Simulation summary

Ca3Ag2Sn (P4/mmm) by PBEsol => volume of the unit cell (Z = 1) 150.3 Å³
A15 Ti$_3$Pd by PBEsol => volume of the unit cell 124.7 Å³, number of formula units Z 2
MnS (R$\bar{3}$m) by SevenNet-0 (machine-learned potential) => volume of the unit cell (hexagonal axes, 6 atoms) 101.1 Å³
CSi$_2$O$_6$ (C222) by PBE => volume of the unit cell (Z = 2) 212.7 Å³